According to r2SCAN + SOC, GaPoCl (space group Pnnm) has a valence spin splitting of 0.00 meV, a valence spin splitting coefficient α of 0.00 eV Å, a conduction spin splitting of 0.00 meV and a conduction spin splitting coefficient α of 0.00 eV Å.

At the r2SCAN+rVV10 with HSE06 band edges level, N_{S} in Sr4SeS3 (space group C2/m) (4i site at (0.25, 0, 0.75), under the growth conditions most favorable for the defect) (remark: further charges may be stable) shows a formation energy with Fermi level at valence band top (charge +2) of 0.26 eV, a formation energy with Fermi level at valence band top (charge +1) of 0.87 eV, a formation energy with Fermi level at valence band top (charge 0) of 1.42 eV and a formation energy with Fermi level at valence band top (charge -1) of 3.04 eV.

According to r2SCAN+rVV10, C24H34N4O6 (space group P-1) has a formation energy of -0.30 eV per atom.

According to r2SCAN, YAgS2 (space group C2/m) has a hole mass (harmonic mean over directions) of 0.479 m_e.

According to PBEsol+DMFT, Mg4VO5 (space group I4/m) (remark: not the ground state) has a largest lasting moment of a d shell in the paramagnet of 2.922 μB and a largest instantaneous moment of a d shell of 2.994 μB.

According to r2SCAN, Sr5RhAg2 (space group C2/c) has a states at the Fermi level of 0.59 per eV per atom.

At the r2SCAN level, BaGeSi (space group Pmn21) (temperature: 300) shows a lattice thermal conductivity in its best direction at 300 K by the Boltzmann equation in r2SCAN of 1.21 W/(m K), a mean lattice thermal conductivity with one isotope of each element at 300 K by the Boltzmann equation in r2SCAN of 1.10 W/(m K), a share of the heat-carrying phonons' scattering that is by four-phonon collisions at 300 K by the Boltzmann equation in r2SCAN of 6.1 %, a free path beyond which half of the heat is carried at 300 K by the Boltzmann equation in r2SCAN of 29.0 nm, a lattice thermal conductivity along a at 300 K by the Boltzmann equation in r2SCAN of 1.21 W/(m K) and a lattice thermal conductivity along b at 300 K by the Boltzmann equation in r2SCAN of 0.94 W/(m K).

According to r2SCAN+rVV10 with HSE06 band edges, V_{Cd} in MgCd4S5 (space group I-4) (defect formation energy minimized over growth conditions) (remark: further charges may be stable) has a formation energy with Fermi level at valence band top (charge +4) of 1.53 eV, a formation energy with Fermi level at valence band top (charge +3) of 1.58 eV, a formation energy with Fermi level at valence band top (charge +2) of 1.35 eV, a formation energy with Fermi level at valence band top (charge 0) of 2.78 eV, a formation energy with Fermi level at valence band top (charge -1) of 3.63 eV and a formation energy with Fermi level at valence band top (charge -2) of 5.06 eV.

At the r2SCAN level, the ZnPtSbO6 (10-13) surface (space group P-31c) (top layer half a layer of O, then O, PtO, half a layer of O and SbO) shows a work function of 7.26 eV.

At the r2SCAN level, BiGaO4 (space group Cmmm) shows a formation energy of -1.35 eV per atom.

At the r2SCAN + SOC level, C17H16O (space group P2_1) shows a valence spin splitting of 0.00 meV and a conduction spin splitting of 0.00 meV.

At the r2SCAN level, K2LiAsF6 (space group Fm-3m) shows a distance to the next valence band of 2.61 eV.

According to DD-RSH-CAM, Cr_{Al} in Al7BN8 (space group Cm) (on the 4b lattice site at 0.34, 0.24, 0.17) has a transition level above valence band (+3/+2) of 0.04 eV, a transition level below conduction band (+3/+2) of 5.92 eV, a transition level above valence band (+2/+1) of 0.98 eV, a transition level below conduction band (+2/+1) of 4.98 eV, a transition level above valence band (+1/0) of 2.10 eV and a transition level below conduction band (+1/0) of 3.86 eV.

According to r2SCAN, Ta2Nb4Mo3W3 (space group I4/mmm) has a formation energy of -0.11 eV per atom.

According to r2SCAN+rVV10, the SrZnBi2 (001) surface (space group Cmcm) has a surface energy of 0.40 J/m².

At the r2SCAN level, Au4InSi (space group P-1) shows a states at the Fermi level of 0.27 per eV per atom.

According to r2SCAN+rVV10, Y2SnBi (space group Cmcm) has an elastic constant (C44) of 17.3 GPa, an elastic constant (C55) of 72.9 GPa and an elastic constant (C66) of 28.2 GPa.

At the r2SCAN level, Zr5O2N5 (space group Cm) shows a states at the Fermi level per eV per atom of its element (Zr 4d) of 0.16, a states at the Fermi level per eV per atom of its element (O 2p) of 0.016 and a states at the Fermi level per eV per atom of its element (N 2p) of 0.040.

At the r2SCAN+rVV10 level, Tl3U2VSe6 (space group C2/m) shows a calculated band gap of 0.27 eV.

At the PBEsol level, InSnCu4 (space group F-43m) (using the InNbCu4 cell parameters) shows a lowest optical phonon at the zone centre (negative if imaginary) of 60.74 cm⁻¹.

According to r2SCAN, ScAl3Ge3 (space group R-3) has a resistivity times mean free path along worst axis of 84.8 ×10⁻¹⁶ Ω m².

At the r2SCAN+rVV10 level, C17H16ClN2O2P (space group P-1) shows a field gradient Vzz (P) of -0.86 ×10²¹ V/m², a field gradient's asymmetry (P) of 0.87, a field gradient Vzz (Cl) of 36.7 ×10²¹ V/m², a field gradient's asymmetry (Cl) of 0.06, a quadrupole coupling size (Cl) of 72.6 MHz and a highest NQR line (Cl) of 36.3 MHz.

According to r2SCAN, the (321) surface of Mn5Sn7 (space group I4mm) has a surface energy of 0.76 J/m².

At the r2SCAN level, Zr4GeC2 (space group Cmcm) shows a field gradient Vzz (Ge) of 1.81 ×10²¹ V/m², a field gradient's asymmetry (Ge) of 0.32, a quadrupole coupling size (Ge) of 8.59 MHz, a highest NQR line (Ge) of 1.42 MHz, a field gradient Vzz (C) of -0.56 ×10²¹ V/m² and a field gradient's asymmetry (C) of 0.22.

According to r2SCAN+rVV10 with HSE06 band edges, the interface between Rh(111) and thortveitite-type Sc2Si2O7(110) has an electron barrier of 2.34 eV.

At the r2SCAN with HSE06's shift level, amorphous C50Si50 at 2.487 g/cm³ (remark: a learned potential made the glass; this method failed a lab check: refractive index) shows a refractive index at 633 nm of 2.856.

At the r2SCAN level, Ni8P2S (space group C2/m) shows a mean Bader charge (Ni) of 0.19 e, a mean Bader charge (P) of -0.38 e and a mean Bader charge (S) of -0.73 e.

According to HSE06, VPd3 (space group Pm-3m) has a density of states within about 0.4 eV of the Fermi level of 0.734 states/eV per atom, a spin polarisation near the Fermi level of 41.40 % and a largest spin moment on one atom of 2.047 μB.

At the Boltzmann equation in r2SCAN level, LuWB4 (space group Pbam) (temperature: 300) shows a mean lattice thermal conductivity at 300 K by the Boltzmann equation in r2SCAN of 33.18 W/(m K), a lattice thermal conductivity in its worst direction at 300 K by the Boltzmann equation in r2SCAN of 27.31 W/(m K), a ratio of the best direction's lattice thermal conductivity to the worst's at 300 K by the Boltzmann equation in r2SCAN of 1.48, a mean width of the phonons, as a share of their frequency, at 300 K by the Boltzmann equation in r2SCAN of 0.38 % and a share of the lattice thermal conductivity that is tunnelling between modes at 300 K by the Boltzmann equation in r2SCAN of 0.71 %.

At the r2SCAN level, CaIrF6·2H2O (space group P2_1/c) shows a magnetic moment of 0.00 μB per atom.

According to r2SCAN, substitutional Hf at the SiO2/Si(001) interface, Si site, graded interface model (0.42·10¹⁴ at./cm²) (remark: a nearly equal site gives another shift; an idealized interface; this method failed its lab check) has a segregation energy (from the interior of Si) of -3.72 eV and a potential step from the dopant (rise of SiO2's bands against Si's) of 0.12 eV.

According to r2SCAN + SOC, AgCdInSe3 (space group Cm) (remark: The undoped crystal's own electrons and holes change the coefficient by 10 μV/K or more up to 10¹⁸ per cm³ at 300 K, up to 10¹⁹ at 600 K and up to 10²⁰ at 900 K, and the second set's often at heavier doping and lower temperature too. Those values, of which some even have their sign reversed, hang on the gap, and on giving electrons and holes the same relaxation time. r2SCAN usually makes a gap too narrow. HSE06 gives these bands a gap of 0.71 eV) has a undoped Seebeck coefficient (best conducting, 300 K) of -102 μV/K, a undoped Seebeck coefficient (best conducting, 600 K) of -18 μV/K, a undoped Seebeck coefficient (best conducting, 900 K) of 6 μV/K, a undoped Seebeck coefficient (second, 300 K) of -283 μV/K, a undoped Seebeck coefficient (second, 600 K) of -166 μV/K and a undoped Seebeck coefficient (second, 900 K) of -139 μV/K.